First-principles data

Within LDA, rock-salt NbC in Fm-3m, cubic is found to have a unit-cell volume (Z = 4) of 87.27 Å³. Within r2SCAN+rVV10, GeIrF8 in Pc, monoclinic is found to have a conventional cell volume of 956.0 Å³ and a number of formula units Z of 8. Within MACE-MPA-0 (machine-learned potential), Na3UO4 in I4/mmm, tetragonal is found to have a volume of the conventional unit cell (Z = 2) of 223.2 Å³. Within PBEsol, CsCl-type LiAl is found to have a unit cell volume (Z = 1) of 30.30 Å³ and a volume per atom of 15.15 Å³. Within PET-OMat-S (machine-learned potential), Sn2Si4C3Ge3 in Cm is found to have a volume of the unit cell of 418.0 Å³ and a number of atoms in the cell of 24. Within PBEsol, SnSiO4 in P2 is found to have a cell volume of 251.8 Å³ and a number of formula units Z of 3. Within r2SCAN, beta-PtI2 in P21/c, monoclinic is found to have a cell volume of 418.6 Å³ and a number of formula units Z of 4. Within HSE06, Sc4ZrHg in P4/mmm, tetragonal is found to have a cell volume V (Z = 1) of 143.2 Å³.